Simulation summary

## Sr₃AgIn (space group #63)
r2SCAN results
unit cell volume: 729.2 Å³
number of atoms in the cell: 20

## AlB₃Sb₄ (space group #8)
PBEsol results
unit cell volume: 326.7 Å³
number of atoms in the cell: 16

## SrAg₃ (space group #221)
PBE results
unit cell volume: 95.57 Å³
number of formula units Z: 1

## Sr₃V₂O₆ (space group #139)
r2SCAN+rVV10 results
unit cell volume (Z = 2): 295.9 Å³

## Hf3Pt4Sb4 (space group P-43m)
r2SCAN results
unit cell volume (11 atoms): 252.9 Å³
volume per atom: 22.99 Å³

## Hf4VCN4 (space group I4mm)
PBEsol results
unit cell volume (20 atoms): 222.0 Å³
volume per atom: 11.10 Å³

## LiNiAl₂ (space group #225)
PET-OMat-S (machine-learned potential) results
unit cell volume: 202.7 Å³
number of formula units Z: 4
volume per atom: 12.67 Å³

## Sr₃SnS (space group #62)
r2SCAN+rVV10 results
unit cell volume (Z = 4): 701.6 Å³